Computed values

calcium neptunium fluoride (Ca2NpF8) (I4/mmm, tetragonal) was studied in DFT-r2SCAN (remark: the magnetic order is undecided), where its magnetic moment equals 0.27 Bohr magnetons per atom.

Within DFT-PBE, lanthanum iodide (LaI2) (I4/mmm, tetragonal) is found to have a magnetic moment of 0.00 Bohr magnetons per atom.

potassium lithium antimonide (KLi2Sb) (Pmmn, orthorhombic) was studied in DFT-HSE06, where its magnetic moment equals 0.00 Bohr magnetons per atom.

francium zirconium arsenide (Fr2ZrAs2) (Cmc2_1, orthorhombic) was studied in r2SCAN+rVV10, where its magnetic moment equals 0.00 Bohr magnetons per atom.

Within r2SCAN+U, lithium chromium vanadium oxide (LiCrV2O4) (C2/c, monoclinic) (remark: the magnetic order is undecided) is found to have a magnetic moment of 0.00 Bohr magnetons per atom.

AlB2-type Ni2Th was studied in DFT-r2SCAN, where its magnetic moment equals 0.00 Bohr magnetons per atom.

the Li-Mg-Bi compound Li2MgBi (F-43m, cubic) was studied in DFT-r2SCAN (remark: the magnetic order is undecided), where its magnetic moment equals 0.20 Bohr magnetons per atom.

sodium manganese germanide (NaMnGe) (P4/nmm, tetragonal) was studied in DFT-r2SCAN, where its magnetic moment equals 1.30 Bohr magnetons per atom.

BiTh2AsN2 (Amm2) was studied in r2SCAN+rVV10, where its magnetic moment equals 0.00 Bohr magnetons per atom.

Within DFT-r2SCAN, the Mg-Ta-Ni compound Mg2TaNi3 (P-3m1, trigonal) is found to have a magnetic moment of 0.00 Bohr magnetons per atom.

Within r2SCAN+U, bismuth manganese oxide (Bi2MnO6) (P4_2/mnm, tetragonal) is found to have a magnetic moment of 0.00 Bohr magnetons per atom.

Within DFT-r2SCAN, the Pa-Rh-Ga compound PaRh2Ga (Fm-3m, cubic) (remark: the magnetic order is undecided) is found to have a magnetic moment of 0.10 Bohr magnetons per atom.

CsIBr (I4/mmm, tetragonal) was studied in DFT-r2SCAN, where its magnetic moment equals 0.00 Bohr magnetons per atom.

TiTh2GeO8 (I-4m2, tetragonal) was studied in DFT-r2SCAN, where its magnetic moment equals 0.00 Bohr magnetons per atom.

the Hf-Ti-Ni-Os compound Hf2Ti3Ni2Os3 (P4mm, tetragonal) was studied in DFT-r2SCAN, where its magnetic moment equals 0.00 Bohr magnetons per atom.

VO2(OH) (Cc) was studied in r2SCAN+rVV10, where its magnetic moment equals 0.00 Bohr magnetons per atom.

Within PBE0, Li2CO3 (Cmc21) is found to have a magnetic moment of 0.00 Bohr magnetons per atom.

strontium gallium molybdenum oxide (Sr2GaMoO6) (R-3, rhombohedral) was studied in DFT-r2SCAN, where its magnetic moment equals 0.10 Bohr magnetons per atom.

β-CaB4O7 was studied in DFT-r2SCAN, where its magnetic moment equals 0.00 Bohr magnetons per atom.

Within DFT-PBE, zirconium vanadium carbide (ZrV2C2) (P2_12_12, orthorhombic) is found to have a magnetic moment of 0.00 Bohr magnetons per atom.

NH4FeO2 (I-42d, tetragonal) was studied in DFT-r2SCAN, where its magnetic moment equals 0.00 Bohr magnetons per atom.

Within DFT-r2SCAN, cesium lithium silicide (Cs3LiSi5) (P4mm, tetragonal) is found to have a magnetic moment of 0.00 Bohr magnetons per atom.

FeRaSi2O6 (P4/mmm, tetragonal) was studied in r2SCAN+U, where its magnetic moment equals 0.00 Bohr magnetons per atom.

AuSiP (R-3m, rhombohedral) was studied in DFT-HSE06, where its magnetic moment equals 0.00 Bohr magnetons per atom.